Computed values

Q: What does LAK give for TiWRu4Al2 in P4/mmm?
A: The E_form is -0.79 eV atom⁻¹.

Task: estimate the r²SCAN+rVV10 result for monoclinic TiS3(001) on top of zinc-blende ZnTe(110).
Answer: W_sep 0.229 J m-2, shortest nearest-neighbour distance across the interface 3.71 Å and interfacial dipole shift 0.0385 eV

Q: What does r²SCAN give for Al4InY5 in P4/mmm?
A: The modulus of rigidity (G) is 33.6 GPa, the modulus of elasticity is 86.0 GPa, the Poisson's ratio is 0.28, the density is 4.61 g/cm³, the incompressibility K is 64.7 GPa and the universal anisotropy index (5G_V/G_R + K_V/K_R − 6) is 4.3.

Q: What does r²SCAN+U give for CdF6MnPb in P-31c?
A: The valence band effective density of states N_v at 300 K is 9.2e+19 cm⁻³, the spacing between the uppermost valence band and the next one of like spin is 0.10 eV and the ΔE to VB top of opposite spin is 1.61 eV.

Q: What does HSE06 give for Ag2Ga10Sn in Fmmm?
A: The calculated energy gap is 0.00 eV.

Task: estimate the r²SCAN result for Al3As2Ga3P4 in P3m1.
Answer: B_0 84 GPa

Q: What does r²SCAN with HSE06 band edges give for a Sc-on-Si antisite defect in pyrochlore scandium disilicate in Fd-3m (remark: further charges may be stable)?
A: The emission FWHM at 300 K for electron capture in charge state 0 is 0.79 eV.

Task: estimate the PET-OMat-S+D3(BJ) (machine-learned potential) result for a two-dimensional structure of AsClTe in P6_3mc (3 ML).
Answer: cleavage energy E_cl 0.46 J m-2